First-principles data

[r²SCAN] Ge2Ta2O7 [Cmc21]: CBM effective mass = 0.96 m_e
[r²SCAN] NaLi5Cl6 [C2/m]: CBM effective mass = 0.47 m_e
[r2SCAN+rVV10] rock-salt manganese telluride [Fm-3m]: CBM effective mass = 0.29 m_e
[r2SCAN+U] FeAlW2O8 [P-1]: CBM effective mass = 28.00 m_e
[optB88-vdW] ordered AuBr0.5I0.5 [P42cm], 2D form, number of layers: 2: CBM effective mass = 1.05 m_e
[r²SCAN] Ag2HgSnS2Te2 [Aem2] (remark: doubtful: the gap is so narrow that the bands may be inverted): CBM effective mass = 0.05 m_e
[r²SCAN] hexagonal potassium hexafluorogermanate [P63mc]: CBM effective mass = 0.67 m_e
[r²SCAN] ordered Ge0.0625Si0.9375 [P1]: CBM effective mass = 0.26 m_e
[r2SCAN+rVV10] ErTb2Tl3Se6 [C2/m]: CBM effective mass = 0.73 m_e
[r2SCAN+U] CrMgBaF7 [P21/c]: CBM effective mass = 19.00 m_e
[r2SCAN+rVV10] Mg3Rb4Br10 [I4/mmm]: CBM effective mass = 0.46 m_e
[HSE06] Al3N2As [Cmc21], (001) in-plane biaxial strain of +1.5%: CBM effective mass = 0.33 m_e
[mTASK] Mg2CdHg2Te5 [C222]: CBM effective mass = 0.15 m_e
[r2SCAN+rVV10] SiCl3F [Pnma]: CBM effective mass = 0.61 m_e
[HSE06+D3(BJ)] AlZnCl4 [P-1]: CBM effective mass = 0.69 m_e
[r²SCAN] Sr2GaRuO6 [C2/m]: CBM effective mass = 1.60 m_e
[r2SCAN+rVV10] MgRb3Cs3Cl8 [R-3m]: CBM effective mass = 0.56 m_e
[mTASK] Ag3AlGa2Se6 [P31m]: CBM effective mass = 0.31 m_e
[HSE06+D3(BJ)] C11H12FIN4O3 [P1], at 0.5 GPa: CBM effective mass = 1.67 m_e
[r²SCAN] ordered Mg0.25Cd0.5Zn0.25Se [R3m]: CBM effective mass = 0.13 m_e
[r²SCAN] ordered PbMg3Se2Te1.5S0.5 [Fmm2], (001) in-plane biaxial strain of -1%: CBM effective mass = 0.40 m_e
[r2SCAN+rVV10] ordered KZnAs0.5P0.5 [P-6m2]: CBM effective mass = 0.14 m_e
[mBJ] Mg4ZnTe5 [I-4m2]: CBM effective mass = 0.26 m_e
[LDA (VWN)] ScInN2 [Cmmm], 1 + 1 superlattice: CBM effective mass = 0.32 m_e
[r2SCAN+rVV10] Rb7O2Br3 [I4/mmm]: CBM effective mass = 0.40 m_e
[r2SCAN+rVV10] C5H6LiN3O3 [P21/c]: CBM effective mass = 10.00 m_e
[rSCAN] Sr3HfMn2O9 [P-3m1] (remark: doubtful): CBM effective mass = 0.58 m_e
[r2SCAN+rVV10] C18H8B2N4S4 [P-1]: CBM effective mass = 8.10 m_e
[SG4] B7N2P5 [I-4m2] (remark: doubtful: the gap is so narrow that the bands may be inverted): CBM effective mass = 0.28 m_e
[r2SCAN+rVV10] CuSe2Cl [P21/c]: CBM effective mass = 0.94 m_e
[r²SCAN] ZnNa6Cl8 [Fm-3m]: CBM effective mass = 0.53 m_e
[r²SCAN] FePSe [P21/c]: CBM effective mass = 2.90 m_e